When trigonal VCrAl [No. 156] is calculated with DFT (r2SCAN), the largest magnetic moment from the spin density integrated over an atomic sphere is 2.07 Bohr magnetons.

We ran r²SCAN+U on monoclinic Sr2FeHfO6 [No. 12] and found that its largest magnetic moment from the spin density integrated over an atomic sphere is 3.48 Bohr magnetons.

When tetragonal CrPt9Al2 [No. 123] is calculated with DFT (r2SCAN), the largest magnetic moment from the spin density integrated over an atomic sphere is 3.14 Bohr magnetons.

We ran DFT (r2SCAN) on Ra3Tc2O7 [I4/mmm] and found that its largest magnetic moment from the spin density integrated over an atomic sphere is 1.53 Bohr magnetons.